DFT results

C14H17NO2S3 (P-1) by r²SCAN+rVV10 shifted to the HSE06 gap => RI at 589 nm (vibration direction 41° from a) 1.71, n(589 nm) at 14° from the b axis 1.83, refractive index (589 nm, 36° from c) 1.97
Br4Cs2O2U (P21/c) by r²SCAN shifted to the HSE06 gap+SOC => RI at 589 nm (vibration direction 17° from a) 1.79, refractive index nb at 589 nm 1.85, refractive index (589 nm, 31° from c) 1.85
Y2TeO6 (P321) by r²SCAN shifted to the HSE06 gap => real part of the refractive index at 589 nm with the electric field perpendicular to c 1.88, c-axis refractive index at 589 nm 1.87
Cu2InCrO4 (P-3m1) by r²SCAN+U shifted to the HSE06 gap => real part of the refractive index at 589 nm with the electric field perpendicular to c 2.38, c-axis refractive index at 589 nm 2.17
Sr4HfN4 (P-1) by r²SCAN shifted to the HSE06 gap => RI at 589 nm (vibration direction 30° from a) 2.49, refractive index (589 nm, 56° from c) 2.52, n(589 nm) at 41° from the b axis 2.62
CuNdS3Sr (Pnma) by r²SCAN shifted to the HSE06 gap => refractive index along the a axis at 589 nm 2.63, refractive index nb at 589 nm 2.62, c-axis refractive index at 589 nm 2.54
Cs2RbAgCl4 (Cmcm) by r²SCAN+rVV10 shifted to the HSE06 gap => refractive index along the a axis at 589 nm 1.67, refractive index nb at 589 nm 1.65, c-axis refractive index at 589 nm 1.64
Br6GaTlU (P-31c) by r²SCAN+U shifted to the HSE06 gap => real part of the refractive index at 589 nm with the electric field perpendicular to c 2.03, c-axis refractive index at 589 nm 1.95
F6Fe4O (P-1) by r²SCAN+U shifted to the HSE06 gap => refractive index (589 nm, 40° from c) 1.67, RI at 589 nm (vibration direction 38° from a) 1.68, RI at 589 nm (vibration direction 52° from a) 1.69
FeIrO6Rb (C2) by r²SCAN+U shifted to the HSE06 gap => RI at 589 nm (vibration direction 15° from a) 2.33, refractive index (589 nm, 18° from c) 2.47, refractive index nb at 589 nm 3.39
Nb, +1.6% (110) biaxial strain, out-of-plane dimension fixed by DFT (r2SCAN) (remark: doubtful: two programs disagree under PBEsol) => refractive index n (λ = 589 nm) 3.030 [experimental value: unstrained Nb (Im-3m): refractive index = 3.03 (at 632.8 nm)]
Ca2O6TaW (P21/c) by r²SCAN+U shifted to the HSE06 gap => index of refraction at 589 nm for light polarized perpendicular to the ab-plane 2.64, refractive index along the a axis at 589 nm 2.78, refractive index nb at 589 nm 2.82
O8PbSr2V2 (R3m) by r²SCAN shifted to the HSE06 gap => real part of the refractive index at 589 nm with the electric field perpendicular to c 2.15, c-axis refractive index at 589 nm 2.18
IrK2Li2O4 (C2/m) by r²SCAN shifted to the HSE06 gap => refractive index at 589 nm nearly normal to the ac plane 0.58, refractive index (589 nm, 14° from c) 1.89, RI at 589 nm (vibration direction 32° from a) 2.01
CsH4NaZn (P21/m) by r²SCAN shifted to the HSE06 gap => RI at 589 nm (vibration direction 4° from a) 1.78, refractive index nb at 589 nm 1.80, refractive index at 589 nm approximately along c* 1.80
RbPbInCl4 (I4mm) by r²SCAN shifted to the HSE06 gap+SOC => real part of the refractive index at 589 nm with the electric field perpendicular to c 2.09, c-axis refractive index at 589 nm 2.03
BaK2O5Os (Immm) by r²SCAN shifted to the HSE06 gap => refractive index along the a axis at 589 nm 3.63, refractive index nb at 589 nm 2.40, c-axis refractive index at 589 nm 2.20
CdSiO3 (P21/c) by r²SCAN shifted to the HSE06 gap => RI at 589 nm (vibration direction 38° from a) 1.73, refractive index (589 nm, 42° from c) 1.74, refractive index nb at 589 nm 1.76 [experimental value: CdSiO3 (orthorhombic): refractive index = 1.739 (at 589 nm)]
C18H14N2O2S2 (P21/c) by r²SCAN+rVV10 shifted to the HSE06 gap => RI at 589 nm (vibration direction 15° from a) 1.72, refractive index nb at 589 nm 1.98, refractive index (589 nm, 12° from c) 3.13
CuF7Na2Ni (Imma) by r²SCAN+U shifted to the HSE06 gap => refractive index along the a axis at 589 nm 2.87, refractive index nb at 589 nm 2.96, c-axis refractive index at 589 nm 2.13
CaMg2MnS4 (I4/mmm) by r²SCAN shifted to the HSE06 gap => real part of the refractive index at 589 nm with the electric field perpendicular to c 2.40, c-axis refractive index at 589 nm 2.36
Cu6F11O (P1) by r²SCAN shifted to the HSE06 gap => n(589 nm) at 49° from the b axis 2.32, refractive index (589 nm, 23° from c) 2.39, RI at 589 nm (vibration direction 38° from a) 2.57
C3LuNa3O9 (Ama2) by r²SCAN shifted to the HSE06 gap => refractive index along the a axis at 589 nm 1.62, refractive index nb at 589 nm 1.65, c-axis refractive index at 589 nm 1.58
Mo2RuSe4 (P-1) by r²SCAN shifted to the HSE06 gap => refractive index (589 nm, 11° from c) 3.81, n(589 nm) at 14° from the b axis 4.19, refractive index nearly perpendicular to (100) at a wavelength of 589 nm 4.67
C30H41KO6Si (R3m) by r²SCAN+rVV10 shifted to the HSE06 gap => real part of the refractive index at 589 nm with the electric field perpendicular to c 1.63, c-axis refractive index at 589 nm 1.71
Cl4K3NO3Zn (Pnma) by r²SCAN shifted to the HSE06 gap => refractive index along the a axis at 589 nm 1.61, refractive index nb at 589 nm 1.62, c-axis refractive index at 589 nm 1.55
Cl8Mo2O (C2/m) by r²SCAN+U+rVV10 shifted to the HSE06 gap => refractive index (589 nm, 29° from c) 1.40, RI at 589 nm (vibration direction 20° from a) 2.53, refractive index nb at 589 nm 3.28
Ca2BeN2 (I4/mmm) by r²SCAN shifted to the HSE06 gap => real part of the refractive index at 589 nm with the electric field perpendicular to c 2.24, c-axis refractive index at 589 nm 2.54
K3O13Si2Ta3 (P-62m) by r²SCAN shifted to the HSE06 gap => real part of the refractive index at 589 nm with the electric field perpendicular to c 1.89, c-axis refractive index at 589 nm 1.98
FeMgO4Si olivine by r²SCAN+U shifted to the HSE06 gap => refractive index along the a axis at 589 nm 1.75, refractive index nb at 589 nm 1.76, c-axis refractive index at 589 nm 1.76
C12H15CuN3O5 (P-1) by r²SCAN+rVV10 shifted to the HSE06 gap => refractive index (589 nm, 47° from c) 1.47, n(589 nm) at 44° from the b axis 1.64, RI at 589 nm (vibration direction 21° from a) 1.67
Li3O8Y3Zr (C222) by r²SCAN shifted to the HSE06 gap => refractive index along the a axis at 589 nm 1.87, refractive index nb at 589 nm 1.87, c-axis refractive index at 589 nm 1.88